Calculated properties

In2AlGaS4 (C2) by DFT-r2SCAN => unit-cell volume (16 atoms) 397.1 Å³
HoB2 (P6/mmm) by AM05 => cell volume (3 atoms) 34.77 Å³
Sr4Er2Co6O13 (Fmmm) by PBE+U => unit cell volume (Z = 4) 1374 Å³
ScAu5 (P4/mmm) by optB88-vdW => unit cell volume 111.1 Å³, number of atoms in the cell 6
LaPd4Al2 (I4/mmm) by DFT-PBEsol => unit cell volume (Z = 2) 237.1 Å³
C15 ZrCr2 (Fd-3m) by DFT (LDA) => volume of the conventional unit cell 340.8 Å³, number of atoms in the cell 24
Ta4Co25 (I-43m) by DFT-r2SCAN => volume of the conventional unit cell (Z = 2) 674.0 Å³, volume per atom 11.62 Å³
V2O5 (P-4m2) by r²SCAN+U => unit cell volume 176.1 Å³, number of atoms in the cell 14